Calculated properties

We ran r²SCAN on ordered W0.1875Mo0.8125 [Amm2, No. 38] and found that its energy above the convex hull is 3 meV per atom, its cohesive energy is 6.07 eV per atom, its electronic density of states at the Fermi level N(EF) is 0.48 per eV per atom, its bare electronic specific heat coefficient γ is 1.14 mJ/(mol K²), its mass per unit volume is 11.9 g/cm3 and its E_form (SOC) is 0.004 eV per atom.

When Nb5Mo3 [P4/mmm, No. 123] is calculated with r²SCAN, the energy above the convex hull is 0.0 meV per atom, the cohesive energy is 6.24 eV per atom, the electronic density of states at the Fermi level N(EF) is 0.70 per eV per atom, the bare electronic specific heat coefficient γ is 13.12 mJ/(mol K²) and the mass per unit volume is 9.17 g/cm3.

We ran r²SCAN on Ta2NbSe4 [C2/m, No. 12] and found that its energy above the convex hull is 44 meV per atom, its cohesive energy is 5.49 eV per atom, its electronic density of states at the Fermi level N(EF) is 0.38 per eV per atom, its bare electronic specific heat coefficient γ is 6.30 mJ/(mol K²), its mass per unit volume is 9.03 g/cm3 and its E_form (SOC) is -0.855 eV per atom.

We ran r²SCAN on Ba2Ca3InAl5 [P-6m2, No. 187] and found that its energy above the convex hull is 9 meV per atom, its cohesive energy is 3.16 eV per atom, its electronic density of states at the Fermi level N(EF) is 0.52 per eV per atom, its bare electronic specific heat coefficient γ is 13.5 mJ/(mol K²) and its mass per unit volume is 3.44 g/cm3.

We ran r²SCAN on LaNi2Cu2 [I4/mmm, No. 139] and found that its energy above the convex hull is 98 meV per atom, its cohesive energy is 4.33 eV per atom, its electronic density of states at the Fermi level N(EF) is 0.46 per eV per atom, its bare electronic specific heat coefficient γ is 5.40 mJ/(mol K²) and its mass per unit volume is 8.03 g/cm3.

We ran r²SCAN on Ti6InSb [Amm2, No. 38] and found that its energy above the convex hull is 4 meV per atom, its cohesive energy is 4.45 eV per atom, its electronic density of states at the Fermi level N(EF) is 0.59 per eV per atom, its bare electronic specific heat coefficient γ is 11.04 mJ/(mol K²), its mass per unit volume is 6.05 g/cm3 and its E_form (SOC) is -0.317 eV per atom.

When La2Rh5As2 [P4/mmm] is calculated with r²SCAN, the energy above the convex hull is 55 meV per atom, the cohesive energy is 5.37 eV per atom, the electronic density of states at the Fermi level N(EF) is 0.30 per eV per atom, the bare electronic specific heat coefficient γ is 6.48 mJ/(mol K²) and the mass per unit volume is 9.47 g/cm3.

When Ba4Zn2In [R-3m] is calculated with r²SCAN, the energy above the convex hull is 73 meV per atom, the cohesive energy is 2.16 eV per atom, the electronic density of states at the Fermi level N(EF) is 0.81 per eV per atom, the bare electronic specific heat coefficient γ is 13.30 mJ/(mol K²) and the mass per unit volume is 4.64 g/cm3.

When Ti4Si2CN [P-3m1, No. 164] is calculated with r²SCAN, the energy above the convex hull is 67 meV per atom, the cohesive energy is 6.14 eV per atom, the electronic density of states at the Fermi level N(EF) is 0.37 per eV per atom, the bare electronic specific heat coefficient γ is 6.96 mJ/(mol K²) and the mass per unit volume is 4.53 g/cm3.

We ran r²SCAN on ScAuAl2 [Cmcm, No. 63] and found that its energy above the convex hull is 55 meV per atom, its cohesive energy is 4.28 eV per atom, its electronic density of states at the Fermi level N(EF) is 0.46 per eV per atom, its bare electronic specific heat coefficient γ is 4.32 mJ/(mol K²), its mass per unit volume is 6.81 g/cm3 and its E_form (SOC) is -0.642 eV per atom.

When Zr2FeGa3 [Cm, No. 8] is calculated with r²SCAN, the energy above the convex hull is 78 meV per atom, the cohesive energy is 4.59 eV per atom, the electronic density of states at the Fermi level N(EF) is 0.39 per eV per atom, the bare electronic specific heat coefficient γ is 5.52 mJ/(mol K²) and the mass per unit volume is 7.26 g/cm3.

When CeNiPdP2 [P4/nmm, No. 129] is calculated with r²SCAN, the energy above the convex hull is 0.0 meV per atom, the cohesive energy is 4.99 eV per atom, the electronic density of states at the Fermi level N(EF) is 0.60 per eV per atom, the bare electronic specific heat coefficient γ is 7.05 mJ/(mol K²) and the mass per unit volume is 7.58 g/cm3.